Task: estimate the r2SCAN0 result for alpha-Hg₃K₂S₈Sn₂.
Answer: volume of the conventional unit cell 1685 Å³ and number of atoms in the cell 60

Q: What does DFT-r2SCAN give for MoN₃NbTi (Cm)?
A: The volume of the conventional unit cell (Z = 2) is 121.8 Å³.

Q: What does DFT-r2SCAN give for Al₃FeLa₃Si₂ (P-62m)?
A: The volume of the conventional unit cell is 194.9 Å³ and the number of formula units Z is 1.

Q: What does PBE+U give for CuF₆NiRb₂ (Fm-3m)?
A: The volume of the conventional unit cell is 568.4 Å³, the number of formula units Z is 4 and the volume per atom is 14.21 Å³.

Q: What does DFT-r2SCAN give for cubic N₃Ta₂?
A: The volume of the conventional unit cell is 928.8 Å³ and the number of formula units Z is 16.

Task: estimate the r2SCAN+U result for BaO₂₁V₈ (P-1).
Answer: volume of the conventional unit cell 797.4 Å³ and number of atoms in the cell 60

Task: estimate the DFT-PBEsol result for Ca₂CuGa (P2₁/m).
Answer: volume of the conventional unit cell (8 atoms) 195.0 Å³ and volume per atom 24.38 Å³

Task: estimate the MACE-MPA-0 (machine-learned potential) result for CaMg₃Mo₄O₁₆ (C2).
Answer: volume of the conventional unit cell 571.6 Å³ and number of atoms in the cell 48

Task: estimate the DFT-PBEsol result for Ga4Al3N7 (R3m).
Answer: volume of the conventional unit cell (hexagonal axes, Z = 3) 374.6 Å³

Q: What does DFT (LDA) give for Ga2Sb3N4As (Imm2)?
A: The volume of the conventional unit cell is 333.0 Å³ and the number of formula units Z is 2.

Task: estimate the DFT-PBEsol result for ordered Zr₀.₂₅Ti₀.₇₅Si (Pmm2).
Answer: volume of the conventional unit cell 121.6 Å³, number of atoms in the cell 8 and volume per atom 15.19 Å³

Q: What does DFT-r2SCAN give for CuPd₄Sc₃ (R-3m)?
A: The volume of the conventional unit cell (hexagonal axes) is 398.4 Å³ and the number of formula units Z is 3.

Task: estimate the DFT-r2SCAN result for NaO₂Ti (I4₁/amd).
Answer: volume of the conventional unit cell 171.5 Å³ and number of formula units Z 4

Task: estimate the DFT-r2SCAN result for Cu₆InMg (Amm2).
Answer: volume of the conventional unit cell 214.6 Å³ and number of formula units Z 2

Task: estimate the DFT-PBEsol result for RuZn2Ge (P63/mmc).
Answer: volume of the conventional unit cell 120.9 Å³ and number of atoms in the cell 8

Task: estimate the AM05 result for MgPd₃Sc₂ (P4/mmm).
Answer: volume of the conventional unit cell (6 atoms) 101.4 Å³ and volume per atom 16.90 Å³

Task: estimate the rev-vdW-DF2 result for O₃Sr (Aea2).
Answer: volume of the conventional unit cell 229.1 Å³ and number of formula units Z 4

Task: estimate the PET-OMAD-S (machine-learned potential) result for MoNbSi (Fmmm).
Answer: volume of the conventional unit cell 360.9 Å³ and number of atoms in the cell 24

Task: estimate the DFT-r2SCAN result for CrSiW (Cmcm).
Answer: volume of the conventional unit cell (24 atoms) 307.4 Å³

Task: estimate the r2SCAN+rVV10 result for Ag₃Bi₃NiSc (Pmm2).
Answer: volume of the conventional unit cell 1774 Å³, number of formula units Z 10 and volume per atom 22.18 Å³

Task: estimate the DFT-PBEsol result for AlAsB₂P₂ (I-4m2).
Answer: volume of the conventional unit cell 179.8 Å³ and number of formula units Z 2

Task: estimate the HSE12 result for IrSn2 (Fm-3m).
Answer: volume of the conventional unit cell 253.3 Å³, number of formula units Z 4 and volume per atom 21.10 Å³

Task: estimate the vdW-DF2 result for indium antimonate (InSbO₄) (F-43m).
Answer: volume of the conventional unit cell 777.9 Å³ and number of atoms in the cell 24

Task: estimate the MS-B86bl result for AlCu₂Rh (P4/mmm).
Answer: volume of the conventional unit cell (Z = 1) 50.23 Å³